## NdFeN2 (P3121)
r²SCAN results
remark: 4f moments left out
total magnetic moment: 0.00 μB/formula unit

## Li2MgPd3In2 (R3m)
r²SCAN+rVV10 results
magnetic moment: 0.00 μB/formula unit